Simulation summary

1. Ti5NbBi2 (P-4m2): r2SCAN plasma frequency ω_p 2.28 eV, r.m.s. Fermi speed 2.70 ×10⁵ m/s, figure of merit ρ_0λ 27.4 ×10⁻¹⁶ Ω m², ħω_p,min 2.20 eV, highest plasma frequency ω_p in any direction 2.31 eV, resistivity × MFP along the best axis 27.3 ×10⁻¹⁶ Ω m²
2. orthorhombic SnGe4Te5 (Immm, #71): r2SCAN+rVV10 C11 106 GPa, C12 -5.0 GPa, C13 50.8 GPa, C22 164 GPa, C23 -1.7 GPa, C33 106 GPa
3. NbI2Br2 (Immm), (031) surface: r2SCAN+rVV10 surface energy per unit area 0.15 J/m²
4. C5H6S4 (C2/c): r2SCAN+rVV10 mean Bader charge on carbon atoms -0.19 e, mean Bader charge on hydrogen atoms 0.06 e, mean Bader charge on sulfur atoms 0.15 e
5. Y4As2PS (P2/m): r2SCAN real part of the dielectric function at 633 nm 7.8, imaginary permittivity ε″ at 633 nm 5.0
6. monoclinic La2(CN2)3 (C2/m, #12): r2SCAN static dielectric constant 12.0
7. HfO2 (Pca21), Ta on Hf's site next to Y on Hf's site: PBE0 (remark: some electrons of Ta_Hf–Y_Hf(-3) may be the host's own) pair binding energy (positive if bound) for Ta_Hf[2−] + Y_Hf[−] -> (Ta_Hf-Y_Hf)[3−] -0.02 eV
8. monoclinic RbSn4S8 (C2/m, #12), at 300 K: r2SCAN+rVV10 median mean free path Λ of thermal energy carriers 16 nm, thermal-conductivity-weighted median phonon group velocity 2.4 km s⁻¹, median heat-carrier lifetime 6.0 ps